DFT results

According to r2SCAN, ordered BaZr0.5Ti0.5S3 (R-3m, No. 166) has an electron effective mass of 0.30 electron masses. According to r²SCAN+rVV10, F-43m CuBr(110) on I-42d CdSiAs2(101), fit 2 has a work of separation of 0.396 J/m², a shortest distance across of 2.30 Å and an interface dipole of 0.369 eV.